First-principles data

Formula; Symmetry; System; Functional; Result
GeMnO6Ti2; R3; absolute temperature 300 K; r2SCAN+U; "median group velocity vg of the heat carriers in the direction of maximum thermal conductivity 2.4 km/s; median relaxation time of heat-carrying phonons along the highest-κ direction 1.9 ps"
PScSe4; C2/m; absolute temperature 600 K; r2SCAN+rVV10; "median group velocity vg of the heat carriers in the direction of maximum thermal conductivity 1.3 km/s; median relaxation time of heat-carrying phonons along the highest-κ direction 4.1 ps"
Cs4Pa3O10; I4/mmm; at 600 K; DFT-r2SCAN; "median vg (heat carriers, lowest-κ direction) 1.2 km/s; median lifetime of the phonons responsible for heat conduction along the hardest heat-flow direction 15 ps"
Bi2BrHoO4; P4/mmm; absolute temperature 600 K; DFT-r2SCAN; "median vg (heat carriers, lowest-κ direction) 1.4 km/s; median lifetime of the phonons responsible for heat conduction along the hardest heat-flow direction 20 ps"
2H-LaBr2; P63/mmc; at 600 K; r2SCAN+rVV10; "median vg (heat carriers, lowest-κ direction) 0.92 km/s; median lifetime of the phonons responsible for heat conduction along the hardest heat-flow direction 14 ps"
copper hydroxide phosphate; P21/c; absolute temperature 300 K; DFT-r2SCAN; median group velocity vg of the heat carriers 2.2 km/s
monoclinic gallium telluride; C2/m; absolute temperature 300 K; r2SCAN+rVV10; "median vg (heat carriers, lowest-κ direction) 0.72 km/s; median lifetime of the phonons responsible for heat conduction along the hardest heat-flow direction 57 ps"
GeO; Pca21; at 600 K; r2SCAN+rVV10; "median group velocity vg of the heat carriers in the direction of maximum thermal conductivity 2.2 km/s; median relaxation time of heat-carrying phonons along the highest-κ direction 12 ps"
Ba2Cu(BO3)2; C2/m; at 600 K; DFT-r2SCAN; "median vg (heat carriers, lowest-κ direction) 1.5 km/s; median lifetime of the phonons responsible for heat conduction along the hardest heat-flow direction 2.9 ps"
LaNaSe2; R-3m; absolute temperature 300 K; r2SCAN+rVV10; "median vg (heat carriers, lowest-κ direction) 0.94 km/s; median lifetime of the phonons responsible for heat conduction along the hardest heat-flow direction 11 ps"
Se2TeY2; Immm; absolute temperature 300 K; r2SCAN+rVV10; "median vg (heat carriers, lowest-κ direction) 1.5 km/s; median lifetime of the phonons responsible for heat conduction along the hardest heat-flow direction 16 ps"
C2CaO6Sr; Pmc21; absolute temperature 300 K; DFT-r2SCAN; median group velocity vg of the heat carriers 2.6 km/s
trititanium pentoxide; C2/m; absolute temperature 600 K; r2SCAN+U; "median group velocity vg of the heat carriers in the direction of maximum thermal conductivity 3.2 km/s; median relaxation time of heat-carrying phonons along the highest-κ direction 1.3 ps"
calcium copper oxychloride; I4/mmm; absolute temperature 300 K; DFT-r2SCAN; "median group velocity vg of the heat carriers in the direction of maximum thermal conductivity 2.8 km/s; median relaxation time of heat-carrying phonons along the highest-κ direction 1.8 ps"
Mg3MnO2(BO3)2; C2/m; at 300 K; r2SCAN+U; "median group velocity vg of the heat carriers in the direction of maximum thermal conductivity 3.7 km/s; median relaxation time of heat-carrying phonons along the highest-κ direction 6.1 ps"
WTeSe; P-3m1; at 300 K; r2SCAN+rVV10; "median group velocity vg of the heat carriers in the direction of maximum thermal conductivity 1.9 km/s; median relaxation time of heat-carrying phonons along the highest-κ direction 47 ps"